First-principles data

Within r²SCAN, Al2OTi3 (P4132) is found to have a unit cell volume of 326.4 Å³ and a number of formula units Z of 4.
fergusonite NbO4Y (C2/c) was studied in MACE-MPA-0+D3(BJ) (machine-learned potential), where its unit cell volume equals 302.2 Å³, its number of formula units Z equals 4 and its volume per atom equals 12.59 Å³.
Within PET-OMAD-S (machine-learned potential), PbTe2 (Pa-3) is found to have a unit cell volume of 444.2 Å³, a number of atoms in the cell of 12 and a volume per atom of 37.02 Å³.
MgZnC2N4 (P2/m) was studied in vdW-DF2, where its unit cell volume (8 atoms) equals 91.62 Å³.
Within MACE-MPA-0+D3(BJ) (machine-learned potential), In2S4Zn (R3m) is found to have a unit cell volume (hexagonal axes) of 952.4 Å³, a number of atoms in the cell of 42 and a volume per atom of 22.68 Å³.
Within r²SCAN, Ga3PtSc4 (Pmm2) is found to have a unit cell volume of 154.5 Å³, a number of atoms in the cell of 8 and a volume per atom of 19.31 Å³.
Within r²SCAN, C5Si3TiW (P3m1) is found to have a unit cell volume (Z = 1) of 114.2 Å³.
Within PBEsol+D3, Ba5Bi2O2 (C2/m) is found to have a unit cell volume of 593.1 Å³ and a number of atoms in the cell of 18.
ScAgSe2 (P-3m1) was studied in MACE-MPA-0 (machine-learned potential), where its unit cell volume (4 atoms) equals 88.20 Å³.
Within r²SCAN-L, Al2AsB2P3 (Pm) is found to have a unit cell volume of 130.3 Å³ and a number of atoms in the cell of 8.
Within PET-OMat-S+D3(BJ) (machine-learned potential), AlN6Sc4Y (P3m1) is found to have a unit cell volume of 134.8 Å³, a number of atoms in the cell of 12 and a volume per atom of 11.23 Å³.
Within GFN1-xTB (tight binding), ordered MoS1.75Se0.25 (P3m1) (remark: doubtful: it relaxed to a cell whose proportions differ from the given one's by over 8%) is found to have a unit cell volume of 218.3 Å³ and a number of atoms in the cell of 12.
Cl4O4Sc3V (Fmm2) was studied in MACE-MPA-0+D3(BJ) (machine-learned potential), where its unit cell volume (48 atoms) equals 878.7 Å³ and its volume per atom equals 18.31 Å³.
AuBr4Cl2Cs2Cu (I4/mmm) was studied in r²SCAN+D3(BJ)+SOC, where its unit cell volume equals 611.1 Å³, its number of atoms in the cell equals 20 and its volume per atom equals 30.55 Å³.
Within PET-OMAD-S (machine-learned potential), zincblende AlP (F-43m) is found to have a unit cell volume of 163.7 Å³, a number of atoms in the cell of 8 and a volume per atom of 20.46 Å³.
Within r²SCAN, Ga6Ni4Sr (P-6m2) is found to have a unit cell volume of 165.9 Å³ and a number of formula units Z of 1.